Calculated properties

We ran r2SCAN+rVV10 on orthorhombic ZrO(CO3) [Amm2] and found that its net magnetic moment is 0.00 μB per formula unit.

When monoclinic SrSeO4 [P21/c] is calculated with DFT-r2SCAN, the net magnetic moment is 0.00 μB per formula unit.

We ran DFT-PBE on cubic GeF2 [Fm-3m] and found that its net magnetic moment is 0.00 μB per formula unit.

We ran DFT-r2SCAN on tetragonal HoBi2O4I [P4/mmm] (remark: other calculations of this phase find no net moment) and found that its net magnetic moment is 4.0 μB per formula unit.

When tetragonal GaGeNbO6 [P-421m] is calculated with DFT-HSE06, the net magnetic moment is 0.00 μB per formula unit.

When orthorhombic YAu3S3 [Pccm] is calculated with r2SCAN+rVV10, the net magnetic moment is 0.00 μB per formula unit.

We ran DFT-r2SCAN on rhombohedral Rb3AsSe4 [R3c] and found that its net magnetic moment is 0.00 μB per formula unit.

When cubic DyMgCu2 [Fm-3m] is calculated with DFT-PBE (remark: 4f moments left out), the net magnetic moment is 0.00 μB per formula unit.

We ran DFT-r2SCAN on SrCuZnF7 [C2/c] and found that its net magnetic moment is 0.00 μB per formula unit.

When rhombohedral Na7LiO4 [R3m] is calculated with DFT-r2SCAN, the net magnetic moment is 0.00 μB per formula unit.

When La2AuN2Br [Cmmm] is calculated with DFT-r2SCAN, the net magnetic moment is 0.00 μB per formula unit.

When ZnNiO2 [Pmmm] is calculated with WC, the net magnetic moment is 0.00 μB per formula unit.

When Ti4PdZn5 [P4/mmm] is calculated with DFT-r2SCAN, the net magnetic moment is 0.00 μB per formula unit.

When cubic BaAg2 [Fd-3m] is calculated with DFT-PBE, the net magnetic moment is 0.00 μB per formula unit.

When orthorhombic Cr2SeTe [Amm2] is calculated with DFT (LDA), the net magnetic moment is 0.00 μB per formula unit.

When orthorhombic La7Ru2Sn2 [Imm2] is calculated with DFT-r2SCAN, the net magnetic moment is 1.15 μB per formula unit.

When monoclinic Ba4TaN4 [C2/c] is calculated with DFT-r2SCAN (remark: the magnetic order is undecided), the net magnetic moment is 1.00 μB per formula unit.

We ran r2SCAN+rVV10 on tetragonal CdZnTe2 [I-42d] and found that its net magnetic moment is 0.00 μB per formula unit.

We ran vdW-DF-cx on Heusler TiCo2Si and found that its net magnetic moment is 1.91 μB per formula unit.

When RhPdP3Se [Pc] is calculated with DFT-r2SCAN, the net magnetic moment is 0.00 μB per formula unit.

When zircon-type NdCrO4 is calculated with DFT-PBE (remark: 4f moments left out), the net magnetic moment is 1.00 μB per formula unit.

We ran DFT-HSE06 on monoclinic K2Ti2O5 [C2/m] and found that its net magnetic moment is 0.00 μB per formula unit.

When tetragonal Ti4Ga [I4/m] is calculated with DFT-r2SCAN (remark: the magnetic order is undecided), the net magnetic moment is 0.00 μB per formula unit.

When CuZnO2 [Cm] is calculated with BLYP, the net magnetic moment is 0.00 μB per formula unit.

When Ba2Sb3 [Immm] is calculated with r2SCAN+rVV10, the net magnetic moment is 0.00 μB per formula unit.

We ran PBE+U on tetragonal Ba2SrNi2O6 [I4/mmm] (remark: another spin order may be lower) and found that its net magnetic moment is 2.00 μB per formula unit.

When orthorhombic NiMoO4 [Cmcm] is calculated with DFT-HSE06 (remark: other calculations of this phase find no net moment), the net magnetic moment is 2.00 μB per formula unit.

When antifluorite Na2Se is calculated with r2SCAN+rVV10, the net magnetic moment is 0.00 μB per formula unit.

We ran r2SCAN+rVV10 on triclinic C9H14GdN3O10 [P-1] and found that its net magnetic moment is 7.00 μB per formula unit.

We ran DFT-r2SCAN on PtSi7O16 [C2] and found that its net magnetic moment is 2.00 μB per formula unit.

When rhombohedral RuCo [R-3m] is calculated with DFT-PBEsol, the net magnetic moment is 0.00 μB per formula unit.

We ran r2SCAN+rVV10 on monoclinic Ca2HgSe3 [Cc] and found that its net magnetic moment is 0.00 μB per formula unit.